Simulation summary

| Formula | Symmetry | Functional | Result |
|---|---|---|---|
| α-cristobalite GeO2 | P41212 | MACE-MPA-0+D3(BJ) (machine-learned potential) | unit-cell volume 178.9 Å³; number of atoms in the cell 12 |
| Hf2AsTe | R3m | r2SCAN | unit-cell volume (hexagonal axes, 12 atoms) 261.5 Å³; volume per atom 21.79 Å³ |
| trigonal K₃NaO₈Se₂ | - | r2SCAN | unit-cell volume 220.9 Å³; number of atoms in the cell 14 |
| rhombohedral Li₄Np₃PaTe₈ | R3̄m | r2SCAN+rVV10 | unit-cell volume (hexagonal axes) 1413 Å³; number of formula units Z 3 |
| Ti6NiPd | F4132 | r2SCAN | unit-cell volume (Z = 8) 994.6 Å³ |
| NbAu2Ag | R3m | r2SCAN | unit-cell volume (hexagonal axes) 210.8 Å³; number of atoms in the cell 12; volume per atom 17.57 Å³ |
| monoclinic InSrZn | C2/m | r2SCAN | unit-cell volume (Z = 4) 318.5 Å³; volume per atom 26.54 Å³ |
| orthorhombic Ni₅Si₂ | Cccm | r2SCAN | unit-cell volume 303.2 Å³; number of formula units Z 4 |
| orthorhombic IrMoPtV | Pmmm | r2SCAN | unit-cell volume 57.48 Å³; number of atoms in the cell 4; volume per atom 14.37 Å³ |
| TlBiCdF6 | P-31c | r2SCAN | unit-cell volume (Z = 2) 360.5 Å³ |
| wurtzite MgO | P63mc | PBE | unit-cell volume (4 atoms) 48.56 Å³; volume per atom 12.14 Å³ |
| BaGeB2O6 | P1 | PBE | unit-cell volume 117.6 Å³; number of atoms in the cell 10; volume per atom 11.76 Å³ |
| Pb6S5Te | P2/m | HSE06 | unit-cell volume (12 atoms) 334.1 Å³ |
| monoclinic NiO₈Ta₂Zn₂ | C2/c | r2SCAN+U | unit-cell volume (Z = 4) 576.2 Å³; volume per atom 11.08 Å³ |
| orthorhombic Lu₂SnTe₄ | Pnma | r2SCAN+rVV10 | unit-cell volume 903.6 Å³; number of atoms in the cell 28 |
| monoclinic P₃Sr | C2/m | PET-OMat-S (machine-learned potential) | unit-cell volume 356.8 Å³; number of atoms in the cell 16; volume per atom 22.30 Å³ |